First-principles data

r2SCAN meta-GGA run on SrIr₂Ga₂ [I4/mmm, #139] finished: formation enthalpy = -0.64 eV/atom
r2SCAN meta-GGA run on FeOCl·2H2O [P1] finished: formation enthalpy = -1.11 eV/atom
DFT (PBEsol) run on Zr₂Ir [I4/mcm, #140] finished: formation enthalpy = -0.68 eV/atom
r2SCAN+U run on LiFe₃O₅ [C2/m, #12] finished: formation enthalpy = -1.77 eV/atom
r2SCAN meta-GGA run on In₅Sn₃ [Cmcm, #63] finished: formation enthalpy = 0.06 eV/atom
r2SCAN meta-GGA run on CaCoO₃ [Pnma, #62] finished: formation enthalpy = -1.96 eV/atom
r2SCAN meta-GGA run on Na₄AuSb₂ [R-3m, #166] finished: formation enthalpy = -0.47 eV/atom
DFT (PBE) run on CeTa2B6 [Immm], no spin finished: formation enthalpy = -0.59 eV/atom
r2SCAN meta-GGA run on RuOBr₂ [Immm, #71] finished: formation enthalpy = -0.71 eV/atom
r2SCAN meta-GGA run on AlWO3F3 [R3] finished: formation enthalpy = -3.03 eV/atom
DFT (PBE) run on IrCuIn₂ [P4/mmm, #123] (remark: doubtful: it includes the strain energy of another functional's geometry) finished: formation enthalpy = 0.10 eV/atom
r2SCAN meta-GGA run on SrPdAsP [Amm2, #38] finished: formation enthalpy = -0.93 eV/atom